{"formula": "ZnInGa3", "sg": "I4mm", "xc": "r²SCAN", "CIELAB lightness L*": 93, "CIE a*": 1, "CIE b*": -1, "metric chroma C*ab": 1}
{"formula": "Sc2Fe3Rh", "sg": "P63/mmc", "xc": "r²SCAN", "CIELAB lightness L*": 77, "CIE a*": 4, "CIE b*": 1, "metric chroma C*ab": 4}
{"formula": "CoNi2Pt", "sg": "Pmm2", "xc": "r²SCAN", "CIELAB lightness L*": 86, "CIE a*": 1, "CIE b*": 1, "metric chroma C*ab": 1}
{"formula": "CrH2", "sg": "I4/mmm", "xc": "r²SCAN", "CIELAB lightness L*": 74, "CIE a*": 0.00, "CIE b*": 6, "metric chroma C*ab": 6}